First-principles data

According to HSE06, CsAg3Hg2SnAs4Se12 (#5) has a theoretical band gap of 1.78 eV.
At the r²SCAN level, SrSnO3 (P4/mbm) (on the lattice of CaSnO3) shows a theoretical band gap of 3.05 eV. As measured, unstrained SrSnO3 (perovskite, Pnma) has an optical gap of 4.06 eV.
At the PBE0 level, KZrF5 (#2) shows a theoretical band gap of 8.94 eV.
According to HSE06, Ag4HfTe4 (#121) has a theoretical band gap of 2.32 eV.
At the HSE06 level, CaMn(SO4)2 (C2/m) shows a theoretical band gap of 6.19 eV.
At the HSE06 level, SiSn (Pnnm) shows a theoretical band gap of 0.75 eV.
At the r²SCAN level, K2NbH6 (P-62m) shows a theoretical band gap of 0.33 eV.
According to HSE06, ordered Mg0.6Zn0.4Se (#119) (uniaxial strain ε = +3% along [110]) has a theoretical band gap of 2.91 eV.